Calculated properties

tetragonal La2Pd2O5 [P42/m] by DFT (r2SCAN) → bulk modulus K 144 GPa
triclinic Cr6O11 [P-1] by r2SCAN+U+rVV10 → bulk modulus K 227 GPa
triclinic C7H5NO5 [P-1] by r2SCAN+rVV10 → bulk modulus K 19 GPa
tetragonal SrHoCuFeO5 [P4mm] by r2SCAN+U → bulk modulus K 132 GPa
monoclinic BiP4O12 [C2/c] by DFT (r2SCAN) → bulk modulus K 42 GPa
orthorhombic Y3WB7 [Cmcm] by DFT (r2SCAN) → bulk modulus K 178 GPa
rhombohedral HfZr3Mo8 [R3m] by DFT (r2SCAN) → bulk modulus K 199 GPa
monoclinic Y4PtPSe2 [P2/m] by DFT (r2SCAN) → bulk modulus K 78 GPa
trigonal BaAgAlF6 [P312] by DFT (r2SCAN) → bulk modulus K 58 GPa
PbCeV2O8 [I-4m2] by r2SCAN+U+rVV10 → bulk modulus K 118 GPa
hexagonal RhZn15 [P-6m2] by DFT (r2SCAN) → bulk modulus K 108 GPa
rhombohedral CdIrF6 [R-3], with the lattice vectors of HgIrF6 by SevenNet-0 (machine-learned potential) → bulk modulus K 12 GPa